Simulation summary

Lu4Hf2Ta4SiC8 (P2/m); r²SCAN; volume of the conventional unit cell: 268.5 Å³; number of formula units Z: 1
V6C3N (R3); GFN1-xTB (tight binding); volume of the conventional unit cell (hexagonal axes, 30 atoms): 302.2 Å³
barium hafnium zirconium fluoride (Ba2HfZrF12) (C222, #21); HSE06; volume of the conventional unit cell: 480.1 Å³; number of atoms in the cell: 32; volume per atom: 15.00 Å³
strontium cadmium manganese oxide (SrCdMn2O6) (C2221, #20); r2SCAN+U; volume of the conventional unit cell (Z = 4): 455.2 Å³; volume per atom: 11.38 Å³
scandium copper rhodium silicide (Sc2CuRh3Si4) (C222, #21); PET-OMat-S (machine-learned potential); volume of the conventional unit cell: 309.1 Å³; number of atoms in the cell: 20
Li2CdSiSe3Te (Cm, #8); PBEsol; volume of the conventional unit cell (Z = 2): 396.8 Å³
Ag-Cu-Al compound AgCu2Al (Pmm2, #25); r²SCAN; volume of the conventional unit cell: 54.60 Å³; number of formula units Z: 1
chromium tin tantalum oxide (CrSn2TaO8) (Immm, #71); HSE06; volume of the conventional unit cell: 548.5 Å³; number of atoms in the cell: 48
Ta-Al compound Ta6Al7 (R-3m, #166); r²SCAN; volume of the conventional unit cell (hexagonal axes): 626.2 Å³; number of formula units Z: 3; volume per atom: 16.06 Å³
copper cobalt fluoride (CuCoF4) (Immm, #71); PBEsol; volume of the conventional unit cell: 135.2 Å³; number of atoms in the cell: 12; volume per atom: 11.27 Å³
sodium rhodium bromide (NaRhBr6) (R-3, #148); PBEsol; volume of the conventional unit cell (hexagonal axes, 24 atoms): 633.2 Å³
GeC3 (P-4m2); GFN1-xTB (tight binding); volume of the conventional unit cell (Z = 1): 34.49 Å³; volume per atom: 8.622 Å³
rhombohedral Bi; WC; volume of the conventional unit cell (hexagonal axes, 6 atoms): 206.6 Å³; volume per atom: 34.43 Å³
hcp Cu; PBEsol; volume of the conventional unit cell (2 atoms): 22.74 Å³
Tl2PbTe2 (R-3m); r2SCAN+rVV10; volume of the conventional unit cell (hexagonal axes): 1034 Å³; number of formula units Z: 6; volume per atom: 34.45 Å³
LaCu12Zn5AlGe5Se24 (C2, #5); HSE06; volume of the conventional unit cell (Z = 2): 2178 Å³